MgCrBO4 in Pnma, at 600 K by r²SCAN+U → lattice thermal conductivity within one 100 nm grain (a) 4.0 W/(m K), lattice thermal conductivity within one 100 nm grain (b) 8.8 W/(m K), lattice thermal conductivity within one 100 nm grain (c) 9.2 W/(m K)
rhombohedral K4CdAs2 in R-3m, conduction electrons by HSE06 with spin–orbit coupling → Seebeck coefficient at 900 K (doping 1e+18 per cm³) -464 μV/K, Seebeck coefficient at 900 K (doping 1e+19 per cm³) -271 μV/K, Seebeck coefficient at 900 K (doping 1e+20 per cm³) -108 μV/K
hexagonal YCoP in P63/mmc by r²SCAN → states at the Fermi level 0.57 per eV per atom
orthorhombic Sc4Al3Si in Pmm2 by r²SCAN (remark: metallic, and in good metals electrons carry most of the heat) → bulk over shear modulus 1.93, longitudinal sound speed 6.79 km/s, transverse sound speed 3.76 km/s, mean sound speed 4.19 km/s, Debye temperature 456 K, minimum lattice thermal conductivity 1.1 W/(m K)
orthorhombic SrZrO3 in Pnma, Zr 3d XPS peak, reference: zirconium, in space group 194 by r²SCAN → binding energy from the valence band top 178.95 eV, binding energy shift 0.15 eV, initial state part of the shift -2.07 eV, screening part of the shift 2.22 eV
rhombohedral Y6BiO12 in R-3, -1.6% uniaxial strain along [0001] by MACE-MPA-0 (machine-learned potential) (remark: without LO-TO splitting) → top optical phonon 613 cm⁻¹
cubic Y2O3 in Ia-3, at 600 K by r²SCAN → frequency below which heat is carried (50%) 60 cm-1, frequency below which heat is carried (90%) 143 cm-1
cristobalite-like GeSe2 in I-42d, holes by r²SCAN with spin–orbit coupling → highest power factor over relaxation time (300 K) 23 ×10¹⁰ W/(m K² s), highest power factor over relaxation time (600 K) 43 ×10¹⁰ W/(m K² s), highest power factor over relaxation time (900 K) 51 ×10¹⁰ W/(m K² s)